Sn2GeSiO8 (Cmm2) | PBE | conventional cell volume: 255.9 Å³ | number of formula units Z: 2
VSe2 (P-3m1) | PBE+D3(BJ) | conventional cell volume: 56.41 Å³ | number of atoms in the cell: 3
Na2Ni2Rh2AlSi3 (P4mm) | r2SCAN+rVV10 | conventional cell volume (Z = 1): 155.9 Å³
In5AlAs2Sb4 (Pm) | r²SCAN | conventional cell volume: 382.5 Å³ | number of formula units Z: 1
RuB2 (Pmmn) | r2SCAN+rVV10 | conventional cell volume (Z = 2): 53.67 Å³ | volume per atom: 8.945 Å³
Cs2Ta3I6Cl3 (C2/m) | rev-vdW-DF2 | conventional cell volume (56 atoms): 1990 Å³ | volume per atom: 35.54 Å³
Nb3Sb (Pm-3n) | r²SCAN | conventional cell volume (8 atoms): 147.0 Å³
SnSbAsO6 (P312) | SOGGA | conventional cell volume (9 atoms): 119.6 Å³
ThTe4 (P4/nmm) | rev-vdW-DF2 | conventional cell volume (Z = 2): 319.1 Å³
Mg12Zn3TcTe16 (I-43m) | r2SCAN+rVV10 | conventional cell volume: 2072 Å³ | number of formula units Z: 2
ordered Cd0.5Zn0.5O (P-4m2) | r2SCAN+rVV10 | conventional cell volume: 54.85 Å³ | number of atoms in the cell: 4
PtSiS (Pca21) | PBEsol | conventional cell volume: 191.9 Å³ | number of formula units Z: 4 | volume per atom: 15.99 Å³